niobium nickel boride NbNi$_{4}$B$_{2}$ (Cmmm) | r2SCAN meta-GGA | DOS at E$_{F}$: 0.73 per eV per atom
Ta-Fe-Ni compound Ta$_{4}$FeNi (P4/mcc) | r2SCAN meta-GGA | DOS at E$_{F}$: 0.84 per eV per atom
Rb4FeSe4 (P42/nmc) | r²SCAN+rVV10 | DOS at E$_{F}$: 0.26 per eV per atom
La-Pd-Al compound LaPd$_{2}$Al$_{3}$ (Cmcm) | r2SCAN meta-GGA | DOS at E$_{F}$: 0.44 per eV per atom
YbPd (Pm-3m) | r2SCAN meta-GGA | DOS at E$_{F}$: 2.22 per eV per atom
Zr$_{10}$Si$_{3}$Sb$_{3}$ (P$\bar{6}$2m) | r2SCAN meta-GGA | DOS at E$_{F}$: 0.55 per eV per atom
La-Cu-In compound LaCuIn$_{5}$ (P4/mmm) | r2SCAN meta-GGA | DOS at E$_{F}$: 0.43 per eV per atom
Ti2Zn2Al7 (C2/m) | r2SCAN meta-GGA | DOS at E$_{F}$: 0.32 per eV per atom